DFT results

Q: What does r2SCAN give for K2Ca(SO4)2 (R-3m)?
A: The magnitude of CQ(Ca) is 3.32 MHz, the highest Ca NQR frequency is 0.712 MHz, the principal EFG component Vzz at the S site is -0.66 ×10²¹ V/m², the sulfur electric field gradient (EFG) asymmetry parameter is 0.00, the magnitude of CQ(S) is 1.11 MHz and the highest S NQR frequency is 0.553 MHz.

Task: estimate the r2SCAN result for Cr4GaAgS8 (F-43m).
Answer: highest magnetic moment on any atom 2.74 Bohr magnetons, spontaneous magnetization 0.00 T and FM stabilisation energy against the most favourable competing order -4 meV per magnetic atom

Task: estimate the r²SCAN+U result for BaPuTi2O6 (P4/mmm).
Answer: Bader partial charge averaged over Ba sites 1.55 e, Bader partial charge averaged over Pu sites 2.08 e, Bader partial charge averaged over Ti sites 2.24 e and Bader partial charge averaged over O sites -1.35 e

Q: What does r2SCAN give for ErZn2 (Imma)?
A: The electronic density of states at the Fermi level N(EF) is 0.48 per eV per atom.

Q: What does r²SCAN + spin-orbit coupling give for mobile holes (h⁺) in α-platinum(IV) oxide (P-3m1)?
A: The thermoelectric power (TEP) at 900 K with doping of 1e+18 per cubic centimetre is 851 uV/K, the thermoelectric power (TEP) at 900 K with doping of 1e+19 per cubic centimetre is 656 uV/K, the thermoelectric power (TEP) at 900 K with doping of 1e+20 per cubic centimetre is 458 uV/K and the thermoelectric power (TEP) at 900 K with doping of 1e+21 per cubic centimetre is 260 uV/K.

Task: estimate the r²SCAN with HSE06 band edges result for antisite Se on the As sublattice (Se_{As}) in Al3CuAs2Se2 (P-4m2) (remark: further charges may be stable).
Answer: E(+1/-1) - E_VBM 1.94 eV and E_CBM - E(+1/-1) 0.09 eV

Q: What does r²SCAN+rVV10 shifted to the HSE06 gap give for Ga2InTe3 (C2/m)?
A: The RI (589 nm, ⊥ bc plane) is 3.45, the refractive index for 589 nm light polarised parallel to the b-axis is 3.49 and the nc(589 nm) is 3.61.

Q: What does r2SCAN give for PdSrP2 (Cmcm)?
A: The imaginary part of the interband dielectric function at 0.5 eV is 68, the imaginary part of the interband dielectric function at 0.75 eV is 44, the imaginary part of the interband dielectric function at 1 eV is 22, the imaginary part of the interband dielectric function at 1.25 eV is 15, the imaginary part of the interband dielectric function at 1.5 eV is 11 and the imaginary part of the interband dielectric function at 2 eV is 6.9.

Q: What does r2SCAN give for Ta4Hf3NbC4 (P1)?
A: The longitudinal wave speed cL in a polycrystal is 5.210 km/s, the polycrystalline transverse sound velocity is 2.876 km/s and the elastic-constant Debye temperature TD is 389.8 K.

Q: What does HSE06 give for MoRb2O2F4 (Cmc21)?
A: The computed minimum vertical gap between the valence and conduction bands is 5.26 eV and the computed band gap with SOC is 5.25 eV.

Task: estimate the r2SCAN result for Ga2CoCa2 (C2/m).
Answer: incompressibility 45 GPa

Task: estimate the r2SCAN result for Al45V7 (C2/m).
Answer: elastic tensor component C44 62.4 GPa, elastic tensor component C55 78.8 GPa, elastic tensor component C66 71.8 GPa, elastic tensor component C15 -1.1 GPa, elastic tensor component C25 -5.4 GPa and elastic tensor component C35 -1.4 GPa

Task: estimate the r2SCAN result for NbNa2F6 (P42/mnm).
Answer: principal EFG component Vzz at the Na site 0.78 ×10²¹ V/m², sodium electric field gradient (EFG) asymmetry parameter 0.98, magnitude of CQ(Na) 1.97 MHz, highest Na NQR frequency 1.13 MHz, principal EFG component Vzz at the Nb site 12.0 ×10²¹ V/m² and niobium electric field gradient (EFG) asymmetry parameter 0.45

Task: estimate the r2SCAN result for NaSrCdAlS4 (Pc).
Answer: high-frequency dielectric constant 4.45, lowest zone-centre optical mode frequency 50 cm⁻¹, highest zone-centre vibrational frequency including the LO shift 468 cm⁻¹ and average polar-mode frequency ⟨ω⟩ 123 cm⁻¹

Q: What does MACE-MPA-0 (a learned potential that was trained on PBE), at its own relaxed structure and not DFT's give for Heusler Mn2VAl (Fm-3m)?
A: The E_f is -0.31 eV/atom.

Task: estimate the r²SCAN shifted to the HSE06 gap result for Sc2ZnF8 (C2/m).
Answer: optical absorption edge at 1 μm⁻¹ (direct transitions only) 8.55 eV, computed absorption onset relative to the band gap 0.22 eV, optical absorption edge at 10 μm⁻¹ (direct transitions only) 9.29 eV, α_dir(589 nm) 0.00 per μm and limiting efficiency of a 0.5-micrometre-thick solar cell based on the direct absorption spectrum 0.0 %

Q: What does r2SCAN give for Zn4MgY5 (P4/mmm)?
A: The Y 4d orbital occupancy per atom is 2.5, the band center ε_4d − EF of occupied Y states is -1.60 eV, the Zn 3d orbital occupancy per atom is 9.9 and the band center ε_3d − EF of occupied Zn states is -7.19 eV.

Q: What does r2SCAN give for Sc3AgS (Pnma)?
A: The real part of the dielectric constant at a wavelength of 633 nm is -2.7 and the imaginary part of the dielectric function at 633 nm is 10.

Q: What does r2SCAN give for Ti4Nb4Pt (Fmmm)?
A: The orbital-resolved DOS at EF for Ti 3d (eV⁻¹ per Ti atom) is 1.11, the orbital-resolved DOS at EF for Nb 4d (eV⁻¹ per Nb atom) is 0.77 and the orbital-resolved DOS at EF for Pt 5d (eV⁻¹ per Pt atom) is 0.22.

Task: estimate the r²SCAN+rVV10 result for Y2O2IBr (P4mm).
Answer: energy above the hull (EAH) 5 meV per atom, cohesive energy of the solid 6.04 eV/atom, density 5.27 g cm⁻³ and ΔHf (incl. SOC) -3.147 eV/atom

Task: estimate the r²SCAN+rVV10 result for melt-quenched amorphous La–Al–Zr–O (19.8 at.% La, 13.2 at.% Al, 5.8 at.% Zr and 61.2 at.% O) (remark: a learned potential made the glass; this method failed its lab check; its conductivities tend to be low).
Answer: κ at 300 K in the Allen-Feldman model 0.790 W/mK and thermal diffusivity κ/(ρc) at 300 K 0.357 mm²/s

Task: estimate the r2SCAN result for VN (vanadium mononitride) (P63/mmc).
Answer: highest magnetic moment on any atom 0.78 Bohr magnetons, spontaneous magnetization 0.00 T, magnitude of the spin polarization at the Fermi level 0.00 % and FM stabilisation energy against the most favourable competing order -28 meV per magnetic atom

Q: What does r2SCAN give for Ti2GaN (R-3m)?
A: The density of electronic states g(E) within roughly 0.2 eV on either side of the Fermi level is 0.404 states/eV per atom and the average electron speed at the Fermi level is 3.562 10⁵ m/s.

Task: estimate the vdW-DF-cx result for Ga3PdPt2LaCa2 (Amm2).
Answer: density of electronic states g(E) within roughly 0.2 eV on either side of the Fermi level 0.506 states/eV per atom

Task: estimate the r2SCAN result for rock-salt calcium sulphide.
Answer: dNN(Ca–S) 2.85 Å

Task: estimate the r²SCAN+rVV10 result for La2OBr3 (C2/m).
Answer: effective mass of electrons 5.30 m₀

Q: What does r2SCAN give for Al2ZnSe2S2 (C2)?
A: The total (electronic + ionic) dielectric constant is 7.9.

Task: estimate the r²SCAN+rVV10 with HSE06 band edges result for MoO3(100) deposited on Ba3As2O8(01-12).
Answer: valence band offset of MoO3 with respect to Ba3As2O8 -1.60 eV and conduction band offset of MoO3 with respect to Ba3As2O8 -4.67 eV

Task: estimate the r2SCAN result for AuBaO2 (C2/m).
Answer: incompressibility 82 GPa

Task: estimate the r2SCAN result for RhCaNaH6 (F-43m).
Answer: Rh 4d orbital occupancy per atom 8.4, occupied Rh 4d band center relative to the valence band maximum -0.96 eV, H 1s orbital occupancy per atom 1.3 and occupied H 1s band center relative to the valence band maximum -1.73 eV

Task: estimate the r²SCAN+rVV10 and r²SCAN result for Mg4Se3S (R3m).
Answer: elastic tensor component C11 83.2 GPa, elastic tensor component C12 40.6 GPa, elastic tensor component C13 35.1 GPa, elastic tensor component C33 89.8 GPa, elastic tensor component C44 15.3 GPa and elastic tensor component C14 8.0 GPa

Q: What does PBEsol+SOC give for ZrCuGe (I4/mmm)?
A: The density of electronic states g(E) within roughly 0.2 eV on either side of the Fermi level is 0.312 states/eV per atom.